[r2SCAN+rVV10] Tl₇Ca₂Cd₁₂Te₉F₁₇ (P4̄m2): unit-cell volume (Z = 1) = 1109 Å³, volume per atom = 23.59 Å³